DFT results

LiSbSe2 in R-3m was studied in DFT (r2SCAN), where its volume of the conventional unit cell (hexagonal axes) equals 278.6 Å³ and its number of atoms in the cell equals 12.
Within DFT (r2SCAN), BrCl2In3 in Cm is found to have a cell volume (Z = 2) of 393.8 Å³.
Al2NiRh3 in P4/mmm was studied in MACE-MPA-0 (machine-learned potential), where its cell volume V (6 atoms) equals 79.85 Å³ and its volume per atom equals 13.31 Å³.
Within DFT (r2SCAN), BaNiSe3 in P63/mmc is found to have a volume of the unit cell (10 atoms) of 246.3 Å³.
K2NiF4-type K2CoF4 in I4/mmm was studied in DFT (r2SCAN), where its cell volume (Z = 2) equals 214.2 Å³ and its volume per atom equals 15.30 Å³.
Within r2SCAN+SOC, CoRuSc2 in P4/mmm is found to have a unit-cell volume (Z = 1) of 62.50 Å³ and a volume per atom of 15.62 Å³.
CuInO3 in R3m was studied in DFT-PBE, where its volume of the unit cell (hexagonal axes, Z = 3) equals 179.2 Å³ and its volume per atom equals 11.95 Å³.
BaAg2GeS4 in I222 was studied in DFT (r2SCAN), where its cell volume (16 atoms) equals 382.6 Å³ and its volume per atom equals 23.91 Å³.
Within DFT-PBEsol, AsFe3 in Pm-3n is found to have a unit-cell volume (Z = 2) of 93.04 Å³.
pyrite-type CoPS was studied in LDA+U, where its unit cell volume equals 149.9 Å³, its number of formula units Z equals 4 and its volume per atom equals 12.49 Å³.
Within DFT-PBEsol, Ag16SbSe32Y15 in P1 is found to have a cell volume V of 1519 Å³, a number of atoms in the cell of 64 and a volume per atom of 23.74 Å³.
Within PBEsol+D4, ordered Mg0.2Zn0.8O in R3m is found to have a volume of the unit cell (hexagonal axes, 30 atoms) of 349.2 Å³ and a volume per atom of 11.64 Å³.
Within r2SCANh, InGaAs2 in Cmmm is found to have a cell volume V (48 atoms) of 1279 Å³.
Within DFT-PBEsol, AsFe2S2Sb in P-1 is found to have a conventional cell volume (Z = 2) of 179.6 Å³ and a volume per atom of 14.96 Å³.
IrCo2PdGa4 in C2 was studied in DFT (r2SCAN), where its volume of the conventional unit cell (48 atoms) equals 633.7 Å³.
Within r2SCAN+rVV10, InLi3Si2Zn in R3m is found to have a unit cell volume (hexagonal axes) of 352.4 Å³, a number of atoms in the cell of 21 and a volume per atom of 16.78 Å³.
FeP2Ta6 in P-62m was studied in TM, where its cell volume V equals 139.2 Å³ and its number of atoms in the cell equals 9.
CHfPbSn in Pmm2 was studied in DFT (LDA), where its unit cell volume equals 89.09 Å³ and its number of atoms in the cell equals 4.
Within DFT (r2SCAN), C3NbTa4W in P3m1 is found to have a cell volume (9 atoms) of 122.5 Å³.
Within DFT-PBEsol, GaAlP2 in R3m is found to have a cell volume (hexagonal axes, 12 atoms) of 243.5 Å³ and a volume per atom of 20.29 Å³.
ordered Mg0.5Zn1.5Pd in P6/mmm was studied in HSEsol, where its conventional cell volume (6 atoms) equals 94.93 Å³.
Within BLYP, chalcopyrite As2SnZn in I-42d is found to have a conventional cell volume of 447.7 Å³ and a number of atoms in the cell of 16.
Within DFT (r2SCAN), F6Re in I4/m is found to have a cell volume of 242.6 Å³ and a number of atoms in the cell of 14.
Within r2SCAN+D3(BJ), P2SeTe2 in R-3m is found to have a conventional cell volume (hexagonal axes, Z = 3) of 362.2 Å³.
Within DFT-PBE, SnTi2N2O in I4mm is found to have a volume of the unit cell of 161.1 Å³ and a number of formula units Z of 2.
As4Ge3MgNi in P21 was studied in r2SCAN+rVV10, where its unit-cell volume equals 1504 Å³, its number of atoms in the cell equals 72 and its volume per atom equals 20.89 Å³.
Within hybrid DFT (HSE06), Bi2ClS4Sc in C2/m is found to have a conventional cell volume (16 atoms) of 398.2 Å³.
Within rev-vdW-DF2, Ge4Se3Te in P4mm is found to have a volume of the unit cell of 192.6 Å³ and a number of formula units Z of 1.
AuCsNa4 in I4/mcm was studied in DFT (r2SCAN), where its unit cell volume equals 1048 Å³ and its number of formula units Z equals 4.
Within LAK, KSb2 in Fd-3m is found to have a volume of the unit cell of 811.8 Å³ and a number of formula units Z of 8.
Within MACE-MPA-0 (machine-learned potential), FeMnPt6 in P4/mmm is found to have a conventional cell volume (8 atoms) of 120.9 Å³.
Within DFT (r2SCAN), Fe13Ge2 in C2/m is found to have a cell volume V of 357.3 Å³ and a number of formula units Z of 2.